## magnesium mercury zinc telluride Mg2HgZn2Te5 in R3m
DFT (LDA) results
atomic volume: 31.2 Å^3/atom

## calcium platinum antimonide Ca2Pt6Sb in C2/m
DFT (r2SCAN) results
atomic volume: 19.0 Å^3/atom